First-principles data

Calculations on Ba3Ge2Si2 [#12] with DFT (r2SCAN) yield an electronic density of states at the Fermi level N(E_F) of 0.32 per eV per atom.

With DFT (r2SCAN), we obtain for Ge2NiPdY [#119] an electronic density of states at the Fermi level N(E_F) of 0.58 per eV per atom.

With DFT (r2SCAN), we obtain for Ag2YZn5 [#71] an electronic density of states at the Fermi level N(E_F) of 0.36 per eV per atom.

Calculations on CNb6S2 [#14] with DFT (r2SCAN) yield an electronic density of states at the Fermi level N(E_F) of 0.47 per eV per atom.

With DFT (r2SCAN), we obtain for Al6CuGa [#123] an electronic density of states at the Fermi level N(E_F) of 0.37 per eV per atom.

With r2SCAN+rVV10, we obtain for Sr8NiCu2 [C2/m] an electronic density of states at the Fermi level N(E_F) of 0.60 per eV per atom.

Calculations on AlBa2Bi2 [#72] with r2SCAN+rVV10 yield an electronic density of states at the Fermi level N(E_F) of 0.52 per eV per atom.

Calculations on ScNb2Ga2 [P4/mbm] with DFT (r2SCAN) yield an electronic density of states at the Fermi level N(E_F) of 0.66 per eV per atom.

Calculations on Ca3Pd2In3Ge [P-62m] with DFT (r2SCAN) yield an electronic density of states at the Fermi level N(E_F) of 0.31 per eV per atom.

With DFT (r2SCAN), we obtain for La3Ir2Pt2Ge4 [Immm] an electronic density of states at the Fermi level N(E_F) of 0.55 per eV per atom.

With DFT (r2SCAN), we obtain for Mn10Si2Zr [#4] an electronic density of states at the Fermi level N(E_F) of 0.62 per eV per atom.

With DFT (r2SCAN), we obtain for Bi2Ti3 [#166] an electronic density of states at the Fermi level N(E_F) of 0.52 per eV per atom.

With DFT (r2SCAN), we obtain for MnPtZn4 [P21/m] an electronic density of states at the Fermi level N(E_F) of 0.28 per eV per atom.

Calculations on MnRuSb6 [#12] with r2SCAN+rVV10 yield an electronic density of states at the Fermi level N(E_F) of 0.035 per eV per atom.

With DFT (r2SCAN), we obtain for CeGaMg [#189] an electronic density of states at the Fermi level N(E_F) of 0.14 per eV per atom.

With DFT (r2SCAN), we obtain for Ni3Rh2Se8 [#12] an electronic density of states at the Fermi level N(E_F) of 0.39 per eV per atom.

Calculations on Mn3Pd12W [#123] with DFT (r2SCAN) yield an electronic density of states at the Fermi level N(E_F) of 0.53 per eV per atom.

With DFT (r2SCAN), we obtain for InMg3 [#194] an electronic density of states at the Fermi level N(E_F) of 0.43 per eV per atom.

With DFT (r2SCAN), we obtain for AuCaZn [#62] an electronic density of states at the Fermi level N(E_F) of 0.52 per eV per atom.

Calculations on NbPt2Rh6 [#12] with DFT (r2SCAN) yield an electronic density of states at the Fermi level N(E_F) of 1.01 per eV per atom.

With DFT (r2SCAN), we obtain for Al12InMg16 [#8] an electronic density of states at the Fermi level N(E_F) of 0.33 per eV per atom.

Calculations on Al5PdZr [#123] with DFT (r2SCAN) yield an electronic density of states at the Fermi level N(E_F) of 0.36 per eV per atom.

With DFT (r2SCAN), we obtain for CoGaIrMn [#216] an electronic density of states at the Fermi level N(E_F) of 0.29 per eV per atom.

Calculations on CaNSnY2 [#123] with DFT (r2SCAN) yield an electronic density of states at the Fermi level N(E_F) of 0.39 per eV per atom.